Computed values

Task: estimate the HSE06 hybrid DFT result for PtSnSe in Pbca.
Answer: calculated energy gap 0.49 eV

Q: What does r2SCAN meta-GGA give for Hf2VCr3 in R-3m?
A: The Drude plasma energy ħΩ_p is 2.85 eV, the √⟨v_F²⟩ is 2.46 ×10⁵ m/s, the figure of merit ρ_0λ is 16.5 ×10⁻¹⁶ Ω m², the minimum plasma frequency is 2.76 eV, the highest plasma frequency ω_p in any direction is 2.90 eV and the ρλ along the most favorable axis is 16.2 ×10⁻¹⁶ Ω m².